Simulation summary

When substitutional As on the P site (As_P) in triclinic FeSi4P4 (P1) (1a site (0.63, 0.4, 0.12), most favorable growth conditions for the defect) is calculated with r2SCAN with HSE06 band edges, the defect formation energy at the valence band maximum (q = 0) is 0.25 eV.
When a Zr vacancy (V_Zr) in orthorhombic zirconia (Pca2_1) (defect formation energy minimized over growth conditions) is calculated with r2SCAN with HSE06 band edges (remark: further charges may be stable), the defect formation energy at the valence band maximum (q = +2) is 5.06 eV, the defect formation energy at the valence band maximum (q = +1) is 5.34 eV, the defect formation energy at the valence band maximum (q = 0) is 6.72 eV, the defect formation energy at the valence band maximum (q = -1) is 8.09 eV, the defect formation energy at the valence band maximum (q = -2) is 9.85 eV and the defect formation energy at the valence band maximum (q = -4) is 13.50 eV.
We ran r2SCAN with HSE06 band edges on substitutional La on the Hg site (La_Hg) in monoclinic SnHgCu2Se3S (Cm) (defect formation energy minimized over growth conditions) and found that its defect formation energy at the valence band maximum (q = +1) is 1.08 eV and its defect formation energy at the valence band maximum (q = 0) is 1.48 eV.
We ran r2SCAN with HSE06 band edges on a Ga vacancy (V_Ga) in zinc-blende gallium phosphide (defect formation energy minimized over growth conditions) (remark: further charges may be stable) and found that its defect formation energy at the valence band maximum (q = +3) is 1.83 eV, its defect formation energy at the valence band maximum (q = +2) is 2.24 eV, its defect formation energy at the valence band maximum (q = +1) is 2.46 eV, its defect formation energy at the valence band maximum (q = 0) is 3.66 eV, its defect formation energy at the valence band maximum (q = -1) is 4.44 eV and its defect formation energy at the valence band maximum (q = -2) is 5.14 eV.
When a C vacancy (V_C) in triclinic C15H18N2O2S (P-1) (2i site at (0.37, 0.86, 0.6), in equilibrium with the host's decomposition products) is calculated with r2SCAN+rVV10 with HSE06 band edges, the defect formation energy at the valence band maximum (q = +1) is 0.18 eV, the defect formation energy at the valence band maximum (q = 0) is 0.22 eV and the defect formation energy at the valence band maximum (q = -1) is 4.45 eV.
When substitutional O on the S site (O_S) in monoclinic Sr2P2S6 (P2_1/c) (4e site at (0.09, 0.2, 0.94), most favorable growth conditions for the defect) is calculated with r2SCAN with HSE06 band edges (remark: further charges may be stable), the defect formation energy at the valence band maximum (q = 0) is 0.45 eV.
When an O self-interstitial (O_i) in normal spinel magnesium orthotitanate (Fd-3m) (defect formation energy minimized over growth conditions) is calculated with r2SCAN with HSE06 band edges, the defect formation energy at the valence band maximum (q = +4) is 1.84 eV, the defect formation energy at the valence band maximum (q = +1) is 1.73 eV, the defect formation energy at the valence band maximum (q = 0) is 3.12 eV, the defect formation energy at the valence band maximum (q = -1) is 6.70 eV and the defect formation energy at the valence band maximum (q = -2) is 10.57 eV.
We ran r2SCAN with HSE06 band edges on substitutional Sb on the Ga site (Sb_Ga) in hexagonal gallium nitride (defect formation energy minimized over growth conditions) (remark: further charges may be stable) and found that its defect formation energy at the valence band maximum (q = +2) is -0.24 eV, its defect formation energy at the valence band maximum (q = +1) is 2.22 eV and its defect formation energy at the valence band maximum (q = 0) is 5.01 eV.
We ran r2SCAN with HSE06 band edges on substitutional Gd on the Al site (Gd_Al) in α-alumina (defect formation energy minimized over growth conditions) and found that its defect formation energy at the valence band maximum (q = -1) is 11.66 eV and its defect formation energy at the valence band maximum (q = -2) is 19.96 eV.
We ran r2SCAN with HSE06 band edges on a H interstitial defect (H_i) in hexagonal lithium phosphide (defect formation energy minimized over growth conditions) (remark: further charges may be stable) and found that its defect formation energy at the valence band maximum (q = +1) is 0.56 eV and its defect formation energy at the valence band maximum (q = -1) is 2.31 eV.
When substitutional Ho on the Ga site (Ho_Ga) in rhombohedral ordered Ga1.5Al0.5O3 (R-3) (6c site (0, 0, 0.18), most favorable growth conditions for this defect) is calculated with r2SCAN with HSE06 band edges, the defect formation energy at the valence band maximum (q = +1) is 0.76 eV and the defect formation energy at the valence band maximum (q = 0) is 1.65 eV.
When N on O's site in rhombohedral BiAlO3 (R3c) (in the growth that favours it most) is calculated with r2SCAN with HSE06 band edges, the defect formation energy at the valence band maximum (q = +3) is 0.86 eV, the defect formation energy at the valence band maximum (q = +2) is 1.85 eV, the defect formation energy at the valence band maximum (q = 0) is 3.79 eV and the defect formation energy at the valence band maximum (q = -1) is 5.40 eV.
When an O vacancy (V_O) in anti-K2NiF4-type Bi2Ca4O (defect formation energy minimized over growth conditions) is calculated with r2SCAN+rVV10 with HSE06 band edges (remark: further charges may be stable), the defect formation energy at the valence band maximum (q = +2) is -0.35 eV, the defect formation energy at the valence band maximum (q = +1) is -0.67 eV and the defect formation energy at the valence band maximum (q = 0) is 0.12 eV.
We ran r2SCAN with HSE06 band edges on substitutional Li on the Ca site (Li_Ca) in cubic calcium indate (Fd-3m) (defect formation energy minimized over growth conditions) (remark: further charges may be stable) and found that its defect formation energy at the valence band maximum (q = +1) is 1.99 eV, its defect formation energy at the valence band maximum (q = 0) is 1.84 eV and its defect formation energy at the valence band maximum (q = -1) is 2.98 eV.
When a P vacancy (V_P) in monoclinic CdSiAsP (Cc) (defect formation energy minimized over growth conditions) is calculated with r2SCAN with HSE06 band edges (remark: further charges may be stable), the defect formation energy at the valence band maximum (q = +3) is 1.64 eV, the defect formation energy at the valence band maximum (q = +2) is 1.80 eV, the defect formation energy at the valence band maximum (q = +1) is 1.89 eV, the defect formation energy at the valence band maximum (q = 0) is 2.43 eV, the defect formation energy at the valence band maximum (q = -1) is 3.06 eV and the defect formation energy at the valence band maximum (q = -2) is 4.84 eV.
We ran r2SCAN with HSE06 band edges on a N vacancy (V_N) in 4H-aluminum nitride (2a site (0, 0, 0.31), most favorable growth conditions for the defect) and found that its defect formation energy at the valence band maximum (q = -3) is 19.41 eV.